Simulation summary

Crystal & Method & Remark & p-type Schottky barrier height [eV] \\
\hline
I4/mmm Pt2Si(100) on Fm-3m PbSe(100) & r²SCAN+rVV10 with HSE06 band edges & this method failed a lab check: a barrier's change between two metals on one substrate & 0.23 \\
Nb₃Ni/a-HfO₂ gate stack & r²SCAN with HSE06 band edges & a learned potential made the glass; doubtful & 4.069 \\